Crystal, Symmetry, Theory, Result
ZnNa2I4, P2_1, DFT-PBE, volume of the unit cell 582.3 Å³; number of formula units Z 2
rhombohedral elemental bismuth, R-3m, PET-OMat-S (machine-learned potential), unit-cell volume (hexagonal axes) 220.0 Å³; number of atoms in the cell 6
SnTiPb2O6, I4/m, MACE-MPA-0 (machine-learned potential), unit cell volume 264.6 Å³; number of formula units Z 2
bcc molybdenum, -, DFT-PBEsol, unit cell volume 30.68 Å³; number of atoms in the cell 2; volume per atom 15.34 Å³